First-principles data

rSCAN predicts that monoclinic Be2Si2AsP3 (Pm, #6) (remark: doubtful: it includes the strain energy of another functional's geometry) has an alloy formation enthalpy from the R3m parent compounds BeSiP2 and BeSiAs2 of 16.03 meV/atom.